compound & symmetry & method & remark & result \\
\hline
C$_{12}$H$_{7}$N$_{3}$OS & Cc, no. 9 & r2SCAN+rVV10 & - & elastic constant (C11) 44.5 GPa; elastic constant (C12) 5.4 GPa; elastic constant (C13) 5.9 GPa; elastic constant (C22) 18.5 GPa; elastic constant (C23) 9.9 GPa; elastic constant (C33) 18.5 GPa \\
Tm$_{3}$Rh$_{3}$Ga$_{8}$ & Immm, no. 71 & r²SCAN & - & elastic constant (C11) 184 GPa; elastic constant (C12) 79.3 GPa; elastic constant (C13) 71.4 GPa; elastic constant (C22) 155 GPa; elastic constant (C23) 82.5 GPa; elastic constant (C33) 168 GPa \\
Ca3CoRhO6 & P-1 & r2SCAN+U & - & elastic constant (C24) -3.2 GPa; elastic constant (C25) -2.6 GPa; elastic constant (C26) 1.1 GPa; elastic constant (C34) -2.0 GPa; elastic constant (C35) 3.8 GPa; elastic constant (C36) -2.5 GPa \\
BaSn$_{2}$Bi & Cm, no. 8 & r2SCAN+rVV10 & - & elastic constant (C11) 59.0 GPa; elastic constant (C12) 21.3 GPa; elastic constant (C13) 25.2 GPa; elastic constant (C22) 54.5 GPa; elastic constant (C23) 19.5 GPa; elastic constant (C33) 61.2 GPa \\
V$_{5}$Mo$_{4}$Pd & P4/mmm, no. 123 & r²SCAN & - & elastic constant (C11) 364 GPa; elastic constant (C12) 162 GPa; elastic constant (C13) 143 GPa; elastic constant (C33) 352 GPa; elastic constant (C44) 50.3 GPa; elastic constant (C66) 48.4 GPa \\
W2MoAl8 & C2/m & r²SCAN & - & elastic constant (C44) 139 GPa; elastic constant (C55) 123 GPa; elastic constant (C66) 140 GPa; elastic constant (C15) 5.1 GPa; elastic constant (C25) -16.4 GPa; elastic constant (C35) -10.7 GPa \\
TiTaSi$_{2}$P$_{2}$ & P4mm, no. 99 & r²SCAN & - & elastic constant (C11) 315 GPa; elastic constant (C12) 92.0 GPa; elastic constant (C13) 71.0 GPa; elastic constant (C33) 374 GPa; elastic constant (C44) 46.5 GPa; elastic constant (C66) 162 GPa \\
Sr$_{2}$Y$_{3}$Te$_{6}$ & C2/m, no. 12 & r2SCAN+rVV10 & - & elastic constant (C11) 75.2 GPa; elastic constant (C12) 19.6 GPa; elastic constant (C13) 26.5 GPa; elastic constant (C22) 75.2 GPa; elastic constant (C23) 26.3 GPa; elastic constant (C33) 59.8 GPa \\
FePd$_{4}$CuGa$_{2}$ & P4/mmm, no. 123 & r²SCAN & elastically unstable & elastic constant (C11) 268 GPa; elastic constant (C12) 103 GPa; elastic constant (C13) 138 GPa; elastic constant (C33) 262 GPa; elastic constant (C44) 68.3 GPa; elastic constant (C66) -2.0 GPa \\
In2SiS3 & P-1 & r2SCAN+rVV10 & - & elastic constant (C44) 9.9 GPa; elastic constant (C55) 10.4 GPa; elastic constant (C66) 9.4 GPa; elastic constant (C14) -0.6 GPa; elastic constant (C15) -5.1 GPa; elastic constant (C16) 1.1 GPa \\
Sr$_{2}$Pt & Pnnm, no. 58 & r²SCAN & - & elastic constant (C44) 17.2 GPa; elastic constant (C55) 13.3 GPa; elastic constant (C66) 22.4 GPa \\
La5YGa6 & Cmmm & r²SCAN & - & elastic constant (C44) 45.6 GPa; elastic constant (C55) 46.3 GPa; elastic constant (C66) 17.1 GPa \\
Sr$_{2}$PdIn$_{3}$ & Cm, no. 8 & r²SCAN & - & elastic constant (C44) 28.5 GPa; elastic constant (C55) 22.3 GPa; elastic constant (C66) 23.2 GPa; elastic constant (C15) -3.3 GPa; elastic constant (C25) 13.0 GPa; elastic constant (C35) -7.3 GPa \\
Sr$_{8}$Fe$_{2}$Ru$_{2}$O$_{13}$ & C2/m, no. 12 & r2SCAN+U & - & elastic constant (C11) 139 GPa; elastic constant (C12) 69.7 GPa; elastic constant (C13) 53.1 GPa; elastic constant (C22) 221 GPa; elastic constant (C23) 93.9 GPa; elastic constant (C33) 212 GPa \\
CeCo4B4-type DyRh4B4 & - & r²SCAN & - & elastic constant (C11) 442 GPa; elastic constant (C12) 144 GPa; elastic constant (C13) 154 GPa; elastic constant (C33) 424 GPa; elastic constant (C44) 75.2 GPa; elastic constant (C66) 98.6 GPa \\
Cd(VO)$_{2}$(PO$_{4}$)$_{2}$ & Fdd2, no. 43 & r2SCAN+U & - & elastic constant (C11) 181 GPa; elastic constant (C12) 79.3 GPa; elastic constant (C13) 98.2 GPa; elastic constant (C22) 205 GPa; elastic constant (C23) 94.2 GPa; elastic constant (C33) 276 GPa \\
MgInGaSe$_{4}$ & I-4, no. 82 & r2SCAN+rVV10 and r2SCAN & - & elastic constant (C16) -0.5 GPa \\
Ti2ZnAl3 & Cmmm & r²SCAN & - & elastic constant (C44) 110 GPa; elastic constant (C55) 111 GPa; elastic constant (C66) 88.0 GPa \\
SrWN$_{3}$ & P1, no. 1 & r²SCAN & - & elastic constant (C45) -7.3 GPa; elastic constant (C46) 2.8 GPa; elastic constant (C56) 15.0 GPa \\
Zr3PdO & Cmcm & r²SCAN & - & elastic constant (C11) 273 GPa; elastic constant (C12) 116 GPa; elastic constant (C13) 108 GPa; elastic constant (C22) 242 GPa; elastic constant (C23) 108 GPa; elastic constant (C33) 262 GPa \\
MgZnNi$_{4}$O$_{8}$ & C2/m, no. 12 & r2SCAN+U & - & elastic constant (C46) 3.2 GPa \\
Ca$_{2}$LaMg$_{3}$ & P4/mmm, no. 123 & r²SCAN & - & elastic constant (C11) 38.2 GPa; elastic constant (C12) 23.4 GPa; elastic constant (C13) 24.0 GPa; elastic constant (C33) 38.5 GPa; elastic constant (C44) 27.4 GPa; elastic constant (C66) 28.5 GPa \\
Nb$_{8}$N & P4$_{2}$/mnm, no. 136 & r²SCAN & - & elastic constant (C11) 266 GPa; elastic constant (C12) 174 GPa; elastic constant (C13) 146 GPa; elastic constant (C33) 288 GPa; elastic constant (C44) 47.0 GPa; elastic constant (C66) 67.2 GPa \\
Rb$_{2}$Sb$_{4}$S$_{7}$ & P-1, no. 2 & r2SCAN+rVV10 & - & elastic constant (C44) 12.1 GPa; elastic constant (C55) 7.2 GPa; elastic constant (C66) 7.3 GPa; elastic constant (C14) 1.6 GPa; elastic constant (C15) -1.8 GPa; elastic constant (C16) 2.6 GPa \\
AgMoF6 & P-1 & r2SCAN+U & - & elastic constant (C24) 3.7 GPa; elastic constant (C25) 3.8 GPa; elastic constant (C26) -0.5 GPa; elastic constant (C34) -1.0 GPa; elastic constant (C35) -0.5 GPa; elastic constant (C36) 0.2 GPa \\
BaSr5Zn4 & P4/mmm & r²SCAN & - & elastic constant (C11) 43.2 GPa; elastic constant (C12) 9.9 GPa; elastic constant (C13) 10.4 GPa; elastic constant (C33) 37.5 GPa; elastic constant (C44) 13.1 GPa; elastic constant (C66) 15.2 GPa \\
Mg3ZnS4 & P-43m & r²SCAN & - & elastic constant (C11) 81.7 GPa; elastic constant (C12) 55.0 GPa; elastic constant (C44) 34.4 GPa \\
C$_{13}$H$_{21}$NO$_{2}$ & P-1, no. 2 & r2SCAN+rVV10 & - & elastic constant (C44) 6.6 GPa; elastic constant (C55) 10.3 GPa; elastic constant (C66) 5.2 GPa; elastic constant (C14) 2.1 GPa; elastic constant (C15) 4.1 GPa; elastic constant (C16) 2.9 GPa \\
Nb4GaGeC2 & P-6m2 & r²SCAN & - & elastic constant (C11) 295 GPa; elastic constant (C12) 118 GPa; elastic constant (C13) 164 GPa; elastic constant (C33) 272 GPa; elastic constant (C44) 156 GPa \\
Ir2B3 & C2/m & r²SCAN & - & elastic constant (C46) -27.4 GPa \\
ScHfAu4 & C2/m & r²SCAN & - & elastic constant (C11) 279 GPa; elastic constant (C12) 110 GPa; elastic constant (C13) 103 GPa; elastic constant (C22) 194 GPa; elastic constant (C23) 135 GPa; elastic constant (C33) 207 GPa \\
CaMoSbO$_{6}$ & C2/c, no. 15 & r2SCAN+U & - & elastic constant (C11) 225 GPa; elastic constant (C12) 141 GPa; elastic constant (C13) 58.2 GPa; elastic constant (C22) 220 GPa; elastic constant (C23) 53.4 GPa; elastic constant (C33) 105 GPa \\